DFT results

## MnAgOTe [P4/nmm, #129]
r²SCAN results
zz component of the Ag electric-field-gradient tensor in its principal axis system: 4.20 ×10²¹ V/m²
silver electric field gradient (EFG) asymmetry parameter: 0.00
zz component of the Mn electric-field-gradient tensor in its principal axis system: 4.04 ×10²¹ V/m²
manganese electric field gradient (EFG) asymmetry parameter: 0.00
magnitude of the Mn quadrupole coupling constant: 32.2 MHz
highest nuclear quadrupole resonance frequency of manganese: 9.67 MHz

## Be$_{3}$Cd$_{4}$Si$_{3}$O$_{12}$Te [P-43n, #218]
r²SCAN results
zz component of the Si electric-field-gradient tensor in its principal axis system: 0.46 ×10²¹ V/m²
silicon electric field gradient (EFG) asymmetry parameter: 0.00
zz component of the O electric-field-gradient tensor in its principal axis system: -5.22 ×10²¹ V/m²
oxygen electric field gradient (EFG) asymmetry parameter: 0.76
magnitude of the O quadrupole coupling constant: 3.23 MHz
highest nuclear quadrupole resonance frequency of oxygen: 0.889 MHz

## SnNiTb [Pnma, #62]
r²SCAN results
zz component of the Ni electric-field-gradient tensor in its principal axis system: -2.16 ×10²¹ V/m²
nickel electric field gradient (EFG) asymmetry parameter: 0.96
magnitude of the Ni quadrupole coupling constant: 8.44 MHz
highest nuclear quadrupole resonance frequency of nickel: 4.83 MHz
zz component of the Sn electric-field-gradient tensor in its principal axis system: 9.70 ×10²¹ V/m²
tin electric field gradient (EFG) asymmetry parameter: 0.09

## CrFeMgO$_{4}$ [P4$_{1}$22, #91]
r2SCAN+U results
zz component of the Cr electric-field-gradient tensor in its principal axis system: -0.67 ×10²¹ V/m²
chromium electric field gradient (EFG) asymmetry parameter: 0.53
magnitude of the Cr quadrupole coupling constant: 2.44 MHz
highest nuclear quadrupole resonance frequency of chromium: 1.28 MHz

## InCa$_{4}$N [Cmcm, #63]
r2SCAN+rVV10 results
zz component of the In electric-field-gradient tensor in its principal axis system: -5.39 ×10²¹ V/m²
indium electric field gradient (EFG) asymmetry parameter: 0.44
magnitude of the In quadrupole coupling constant: 101 MHz
highest nuclear quadrupole resonance frequency of indium: 16.5 MHz
zz component of the N electric-field-gradient tensor in its principal axis system: 1.66 ×10²¹ V/m²
nitrogen electric field gradient (EFG) asymmetry parameter: 0.50

## MoSi [P213]
r²SCAN results
zz component of the Mo electric-field-gradient tensor in its principal axis system: -3.50 ×10²¹ V/m²
molybdenum electric field gradient (EFG) asymmetry parameter: 0.00
magnitude of the Mo quadrupole coupling constant: 1.86 MHz
highest nuclear quadrupole resonance frequency of molybdenum: 0.559 MHz
zz component of the Si electric-field-gradient tensor in its principal axis system: -3.26 ×10²¹ V/m²
silicon electric field gradient (EFG) asymmetry parameter: 0.00

## Al$_{3}$AcSrO$_{7}$ [Cmm2, #35]
r²SCAN results
zz component of the Sr electric-field-gradient tensor in its principal axis system: -6.97 ×10²¹ V/m²
strontium electric field gradient (EFG) asymmetry parameter: 0.33
magnitude of the Sr quadrupole coupling constant: 51.4 MHz
highest nuclear quadrupole resonance frequency of strontium: 8.49 MHz
zz component of the Ac electric-field-gradient tensor in its principal axis system: -38.2 ×10²¹ V/m²
actinium electric field gradient (EFG) asymmetry parameter: 0.28

## Ni$_{2}$MnMg$_{2}$ [Immm, #71]
r²SCAN results
zz component of the Mg electric-field-gradient tensor in its principal axis system: -1.36 ×10²¹ V/m²
magnesium electric field gradient (EFG) asymmetry parameter: 0.22
magnitude of the Mg quadrupole coupling constant: 6.54 MHz
highest nuclear quadrupole resonance frequency of magnesium: 1.94 MHz
zz component of the Mn electric-field-gradient tensor in its principal axis system: 7.28 ×10²¹ V/m²
manganese electric field gradient (EFG) asymmetry parameter: 0.68

## Ni$_{9}$Ge$_{2}$As [P4/mmm, #123]
r²SCAN results
zz component of the Ge electric-field-gradient tensor in its principal axis system: -0.21 ×10²¹ V/m²
germanium electric field gradient (EFG) asymmetry parameter: 0.00
magnitude of the Ge quadrupole coupling constant: 0.973 MHz
highest nuclear quadrupole resonance frequency of germanium: 0.162 MHz
zz component of the As electric-field-gradient tensor in its principal axis system: 0.86 ×10²¹ V/m²
arsenic electric field gradient (EFG) asymmetry parameter: 0.00

## ScCoTlF$_{6}$ [C2/m, #12]
r2SCAN+U results
zz component of the Tl electric-field-gradient tensor in its principal axis system: -15.9 ×10²¹ V/m²
thallium electric field gradient (EFG) asymmetry parameter: 0.20
zz component of the Co electric-field-gradient tensor in its principal axis system: 9.33 ×10²¹ V/m²
cobalt electric field gradient (EFG) asymmetry parameter: 0.51
magnitude of the Co quadrupole coupling constant: 94.8 MHz
highest nuclear quadrupole resonance frequency of cobalt: 19.8 MHz

## Ca2Zn3Sn [Fmmm]
r²SCAN results
zz component of the Sn electric-field-gradient tensor in its principal axis system: 6.21 ×10²¹ V/m²
tin electric field gradient (EFG) asymmetry parameter: 0.07

## Al$_{2}$Ir$_{2}$NiVTi$_{2}$ [P-4m2, #115]
r²SCAN results
zz component of the Al electric-field-gradient tensor in its principal axis system: -0.62 ×10²¹ V/m²
aluminum electric field gradient (EFG) asymmetry parameter: 0.96
magnitude of the Al quadrupole coupling constant: 2.20 MHz
highest nuclear quadrupole resonance frequency of aluminum: 0.587 MHz